First-principles data

According to DFT-r2SCAN, palladium copper antimonide (Pd<sub>2</sub>CuSb) (Fm-3m, no. 225) has a real part of the relative permittivity at 633 nm of 0.48 and an imaginary permittivity ε″ at 633 nm of 9.0.

According to DFT-r2SCAN, the La-Ag-Au compound LaAg<sub>4</sub>Au (F-43m, no. 216) has a real part of the relative permittivity at 633 nm of -7.2 and an imaginary permittivity ε″ at 633 nm of 15.

At the DFT-r2SCAN level, SrCaRh4 (F-43m) shows a real part of the relative permittivity at 633 nm of -14 and an imaginary permittivity ε″ at 633 nm of 18.

According to DFT-r2SCAN, Ag<sub>5</sub>Se<sub>2</sub>F<sub>2</sub> (C2/m, no. 12) has a real part of the relative permittivity at 633 nm of 5.6 and an imaginary permittivity ε″ at 633 nm of 2.5.